First-principles data

Crystal	Symmetry	System	Functional	Result
Y<sub>3</sub>Ag<sub>3</sub>TeS<sub>8</sub>	R-3m	-	DFT-r2SCAN	vibrational entropy (50 K) 111 J/(mol K); vibrational entropy (100 K) 243 J/(mol K); vibrational entropy (200 K) 444 J/(mol K); vibrational entropy (298 K) 580 J/(mol K); vibrational entropy (600 K) 834 J/(mol K); vibrational entropy (1000 K) 1023 J/(mol K)
BaPd<sub>4</sub>B	Pnma	-	DFT-r2SCAN	energy above hull 0.0 meV/atom; cohesive energy 4.63 eV/atom; states at Fermi level 0.22 per eV per atom; unenhanced Sommerfeld coefficient 3.18 mJ/(mol K²); density 9.12 g/cm³
Os12GeSi11	P3	-	r2SCAN, quasi-harmonic to first order, at constant pressure, with the electrons' part, if any	heat capacity at constant pressure at 300 K by r2SCAN 523 J/(mol K)
MgPt<sub>4</sub>Pd<sub>4</sub>	I4/mmm	-	PBEsol+DMFT	electronic heat capacity coefficient γ 23.328 mJ/(mol K²)
RhPt	P4/nmm	-	PBEsol+DMFT	electronic heat capacity coefficient γ 8.826 mJ/(mol K²)
K2SiP2	Ibam	-	r2SCAN+rVV10	vibrational entropy (50 K) 17.5 J/(mol K); vibrational entropy (100 K) 54.0 J/(mol K); vibrational entropy (200 K) 113.5 J/(mol K); vibrational entropy (298 K) 156.0 J/(mol K); vibrational entropy (600 K) 238.0 J/(mol K); vibrational entropy (1000 K) 300.5 J/(mol K)
CaRuIrSi<sub>2</sub>	I-4m2	-	PBEsol+DMFT	electronic heat capacity coefficient γ 6.465 mJ/(mol K²)
Ba<sub>2</sub>CuO<sub>2</sub>F<sub>2</sub>	I4/mmm	-	DFT-r2SCAN	energy above hull 79 meV/atom; cohesive energy 4.98 eV/atom; states at Fermi level 0.04 per eV per atom; unenhanced Sommerfeld coefficient 0.70 mJ/(mol K²); density 5.76 g/cm³
LaYBiO<sub>2</sub>	I4mm	-	DFT-r2SCAN	energy above hull 20 meV/atom; cohesive energy 6.12 eV/atom; states at Fermi level 0.14 per eV per atom; unenhanced Sommerfeld coefficient 1.65 mJ/(mol K²); density 7.11 g/cm³; formation energy with spin-orbit coupling -2.921 eV/atom
W<sub>2</sub>MoAl	Ama2	-	DFT-r2SCAN	energy above hull 17 meV/atom; cohesive energy 6.43 eV/atom; states at Fermi level 0.43 per eV per atom; unenhanced Sommerfeld coefficient 4.04 mJ/(mol K²); density 13.33 g/cm³; formation energy with spin-orbit coupling -0.126 eV/atom
CrCo<sub>2</sub>Ir	Amm2	-	DFT-r2SCAN	energy above hull 100 meV/atom; cohesive energy 5.04 eV/atom; states at Fermi level 0.63 per eV per atom; unenhanced Sommerfeld coefficient 5.92 mJ/(mol K²); density 12.22 g/cm³; formation energy with spin-orbit coupling -0.027 eV/atom
Ti4Ta2Au3C3	C2/c	-	DFT-r2SCAN	energy above hull 51 meV/atom; cohesive energy 6.33 eV/atom; states at Fermi level 0.42 per eV per atom; unenhanced Sommerfeld coefficient 11.9 mJ/(mol K²); density 11.55 g/cm³; formation energy with spin-orbit coupling -0.697 eV/atom
ScMgRuCu	F-43m	-	DFT-r2SCAN	energy above hull 110 meV/atom; cohesive energy 4.21 eV/atom; states at Fermi level 0.25 per eV per atom; unenhanced Sommerfeld coefficient 2.32 mJ/(mol K²); density 6.18 g/cm³
Sr<sub>5</sub>GeSi<sub>2</sub>	I4/mcm	-	DFT-r2SCAN	energy above hull 1 meV/atom; cohesive energy 3.33 eV/atom; states at Fermi level 0.28 per eV per atom; unenhanced Sommerfeld coefficient 5.28 mJ/(mol K²); density 3.62 g/cm³
KPu<sub>3</sub>Br<sub>8</sub>	Pm-3m	-	r2SCAN+rVV10	energy above hull 0.0 meV/atom; cohesive energy 3.91 eV/atom; states at Fermi level 1.11 per eV per atom; unenhanced Sommerfeld coefficient 31.3 mJ/(mol K²); density 6.13 g/cm³; formation energy with spin-orbit coupling -1.848 eV/atom
TaNb<sub>2</sub>Si<sub>2</sub>	P4/mbm	-0.8% biaxial strain in the (110) plane	PBEsol+DMFT	electronic heat capacity coefficient γ 8.210 mJ/(mol K²)